Zr3Rh2AuAl3 (P-62m) | vdW-DF-cx | unit cell volume (9 atoms) 158.0 Å³
wolframite-type GaTaO4 (P2/c) | DFT-r2SCAN | unit cell volume 128.0 Å³ | number of atoms in the cell 12
Zn2LaCP (P4mm) | MACE-MPA-0 (machine-learned potential) | conventional cell volume (Z = 1) 91.38 Å³
PSe2 (P-3m1) | optB86b-vdW | unit cell volume 64.23 Å³ | number of atoms in the cell 3 | volume per atom 21.41 Å³